BiMgIn2O6 (space group R3) | r2SCAN | electron density of states mass 0.53 m_e | effective density of conduction states at 300 K 9.7e+18 per cm³ | distance to the next conduction band of its spin 2.89 eV | hole mass 10 m_e | hole density of states mass 22 m_e | effective density of valence states at 300 K 2.7e+21 per cm³
AgMnSbO4F2 (space group P-1) | r2SCAN+U+rVV10 | density 6.07 g/cm³ | energy above competing phases 32 meV/atom
SmHf2Rh3 (space group P4/mmm) | PBEsol (remark: 4f levels left out) | theoretical band gap 0.0 eV
Ca3PtAu2 (space group Cmmm) | r2SCAN | interband ε2 (3 eV) 5.6 | interband ε2 (5 eV) 4.7
ScPd2Ag (space group P4/mmm) | r2SCAN | electrons per atom (filled shells, Sc 3d) 1.7 | band centre from the Fermi level (filled shells, Sc 3d) -3.56 eV | electrons per atom (filled shells, Pd 4d) 9.4 | band centre from the Fermi level (filled shells, Pd 4d) -3.86 eV | electrons per atom (filled shells, Ag 4d) 9.7 | band centre from the Fermi level (filled shells, Ag 4d) -5.90 eV
K3TaF8 (space group P6_3mc) | r2SCAN | rms displacement along one axis at 0 K (K) 0.062 Å | rms displacement along one axis at 0 K (Ta) 0.035 Å | rms displacement along one axis at 0 K (F) 0.071 Å
La2Ir3ZnAs4 (space group P-4m2) | r2SCAN | states at the Fermi level 0.38 per eV per atom
CaCo3(CO3)4 (space group P1) | r2SCAN+U | shear modulus 38.4 GPa | Young's modulus 104 GPa | Poisson ratio 0.36 | density 3.68 g/cm³ | hydrostatic bulk modulus 113 GPa | universal anisotropy index 2.1
VO2 (space group Pbca), temperature: 300 | r2SCAN+U | share of the heat-carrying phonons' scattering that is by four-phonon collisions at 300 K by the Boltzmann equation in r2SCAN+U 2.9 % | free path beyond which half of the heat is carried at 300 K by the Boltzmann equation in r2SCAN+U 34.0 nm
InS (space group R3m) | r2SCAN + SOC | undoped conductivity over relaxation time (a, 900 K) 0.0016 ×10¹⁸ per Ω m s | undoped conductivity over relaxation time (c, 900 K) 0.0033 ×10¹⁸ per Ω m s
YCuSe2 (space group C2/m) | r2SCAN | mean longitudinal polar phonon 27 meV
SrCaMgSbP (space group Cmc21), electrons | r2SCAN + SOC | Seebeck coefficient at 600 K (doping 1e+18 per cm³) -499 μV/K | Seebeck coefficient at 600 K (doping 1e+19 per cm³) -304 μV/K | Seebeck coefficient at 600 K (doping 1e+20 per cm³) -133 μV/K | Seebeck coefficient at 600 K (doping 1e+21 per cm³) -58 μV/K
orthorhombic perovskite GdGaO3(100) covered by cubic CoSi2(110) | r2SCAN+rVV10 with HSE06 band edges (remark: this method failed a lab check: a barrier's change between two metals on one substrate; 4f levels left out) | electron barrier 1.47 eV | hole barrier 4.35 eV
TiNb3Sn2B2 (space group P3m1) | r2SCAN | shear modulus 87.8 GPa | Young's modulus 221 GPa | Poisson ratio 0.26 | density 7.48 g/cm³ | hydrostatic bulk modulus 151 GPa | universal anisotropy index 0.25
pyrite-type SnO2, at 600 K | r2SCAN | cubic forces at classical thermal displacements percent of harmonic 18 | four phonon percent of heat carrying phonons scattering 5 | tunnelling percent of conductivity 5
PN3H6F2 (space group R32) | HSE06 | theoretical least direct gap 6.70 eV
non-crystalline Si-Sr-O (cation ratio Si:Sr = 65:35) | r2SCAN+rVV10 (remark: a learned potential made the glass; this method failed its lab check; its conductivities tend to be low) | Allen-Feldman thermal conductivity (600 K) 0.742 W/(m K)
monoclinic Zn2V2O7(111) on rhombohedral MgCN2(11-20), lattice match 2 | r2SCAN+rVV10 with HSE06 band edges | valence offset (film less substrate) -1.37 eV | conduction offset (film less substrate) -2.94 eV
Pd2P2O7 (space group C2/c) | r2SCAN | elastic constant (C46) 23.4 GPa
MgGa2SiN4 (space group I-42m) | WC | mean electron mass 0.27 m_e
Ta3Ru (space group P4/mmm) | r2SCAN | states at Fermi level with spin-orbit coupling 0.36 per eV per atom | cohesive energy with spin-orbit coupling 7.48 eV/atom
ScCoZn (space group P31m), Pt substituting for Co (next to 6 Sc and 3 Zn), 1 in 9 | PET-OMat-S (machine-learned potential) | substitution energy -1.8 eV
TlY(SeO4)2 (space group C2/m) | r2SCAN | mean electron mass 0.89 m_e
Pa2Ni3ZnGe4 (space group P-4m2) | r2SCAN | energy of formation -0.5 eV/atom
Ti5NbGa4 (space group P4/mmm) | r2SCAN | states at the Fermi level per eV per atom of its element (Ti 3d) 0.75 | states at the Fermi level per eV per atom of its element (Nb 4d) 0.78 | states at the Fermi level per eV per atom of its element (Ga 4s) 0.011 | states at the Fermi level per eV per atom of its element (Ga 4p) 0.18
C20H17NO (space group P-1) | r2SCAN+rVV10 | mean electron mass 6.90 m_e
ZrTi3Zn (space group Cmcm) | r2SCAN | mean Bader basin volume (Zr) 18.5 Å³ | mean Bader basin volume (Ti) 16.1 Å³ | mean Bader basin volume (Zn) 22.6 Å³
La3RhGa (space group C2/m) | r2SCAN | elastic constant (C11) 64.6 GPa | elastic constant (C12) 25.6 GPa | elastic constant (C13) 37.6 GPa | elastic constant (C22) 89.3 GPa | elastic constant (C23) 32.4 GPa | elastic constant (C33) 59.6 GPa
Pd3GaO6 (space group Cmmm) | r2SCAN | resistivity times mean free path along worst axis 137 ×10⁻¹⁶ Ω m²
Ta5Nb2MoC8 (space group Pm) | r2SCAN | mean distance from Ta to its 6 nearest neighbours 2.262 Å | mean distance from Mo to its 6 nearest neighbours 2.228 Å
ScMg3Zn4 (space group I4/mmm) | r2SCAN | absorption of a small sphere in water (400 to 700 nm) 14 μm²/μm³ | absorption of a small sphere in water (700 to 1350 nm) 3.1 μm²/μm³
Mg3Rh5Si6 (space group Pmmn) | r2SCAN | width of hyperbolic range 0.00 eV | mean interband ε2 from 800 to 2500 nm 40